Task: estimate the r2SCAN+rVV10 result for CsCdI3 (C2/m).
Answer: electric field gradient Vzz at Cs 4.27 ×10²¹ V/m², EFG asymmetry parameter η at the Cs site 0.55, absolute value of the nuclear quadrupole coupling constant of cesium 0.354 MHz, highest Cs NQR frequency 0.074 MHz, electric field gradient Vzz at Cd -5.96 ×10²¹ V/m² and EFG asymmetry parameter η at the Cd site 0.96